Compound	Space group	Functional	Result
Ag3AuTe2	R32, No. 155	r²SCAN	unit cell volume (hexagonal axes, Z = 3) 524.1 Å³
Be4Si3CN8	C2	PET-OMAD-S+D3(BJ) (machine-learned potential)	unit-cell volume (Z = 2) 245.3 Å³
CaDyNi3P3O	P4/nmm	r²SCAN	unit cell volume (Z = 2) 258.7 Å³
In3AsSb2	I-4m2, No. 119	GGA-PBEsol	cell volume V 389.5 Å³; number of formula units Z 2
Tl3BiPu2Se6	C2/m	r²SCAN+rVV10	volume of the unit cell 715.7 Å³; number of atoms in the cell 24; volume per atom 29.82 Å³
Sr2ZnSi2	C2/m	r²SCAN	unit cell volume (Z = 4) 509.0 Å³
K2CrAs2	Cmcm	r²SCAN	volume of the unit cell 576.0 Å³; number of formula units Z 4
AgAl	P-6m2, No. 187	r²SCAN	conventional cell volume 32.80 Å³; number of formula units Z 1
gamma-Be2(BO3)F	-	r²SCAN+rVV10	volume of the conventional unit cell (hexagonal axes, 21 atoms) 211.5 Å³; volume per atom 10.07 Å³
CdYAl	P63/mmc, No. 194	HSEsol+SOC	volume of the unit cell 134.0 Å³; number of atoms in the cell 6
Sn2SiGe2	Cm	BEEF-vdW	cell volume V 564.6 Å³; number of formula units Z 4; volume per atom 28.23 Å³
CdMg3SeTe3	Amm2	GGA-PBEsol	unit cell volume 508.8 Å³; number of atoms in the cell 16; volume per atom 31.80 Å³
InAlSb2	P3m1, No. 156	GGA-PBE	volume of the unit cell 132.8 Å³; number of atoms in the cell 4
FeRuPd2Ni4B4	Amm2, No. 38	SevenNet-l3i5 (machine-learned potential)	unit cell volume 238.7 Å³; number of atoms in the cell 24
K2UB2O7	C2/c, No. 15	r²SCAN	volume of the unit cell 709.9 Å³; number of atoms in the cell 48
Cd2MgSeTe2	P3m1, No. 156	GGA-PBE	unit cell volume (6 atoms) 199.8 Å³; volume per atom 33.30 Å³
GeMo2C2Sn	I-4m2	PET-MAD-S 1.6 (machine-learned potential)	unit cell volume 203.1 Å³; number of atoms in the cell 12
YMnInTe3	Cmcm	r²SCAN+rVV10	cell volume (Z = 4) 753.6 Å³
Cs2MnWO6	P-6m2, No. 187	r²SCAN+U	unit cell volume 366.8 Å³; number of atoms in the cell 20
Al2MoO6	Pbcn	r²SCAN	volume of the unit cell (Z = 4) 348.5 Å³; volume per atom 9.680 Å³
Mg4Rh2PdAu	R-3m, No. 166	r²SCAN	cell volume (hexagonal axes) 369.1 Å³; number of atoms in the cell 24
RbCdInI5Br	P1, No. 1	r²SCAN	conventional cell volume 396.8 Å³; number of formula units Z 1
GeSi3O8	P2/m, No. 10	rigid-ion Morse (force field)	volume of the unit cell 103.3 Å³; number of formula units Z 1
Sc2RhSn6	Cmmm, No. 65	r²SCAN	cell volume V 413.1 Å³; number of formula units Z 2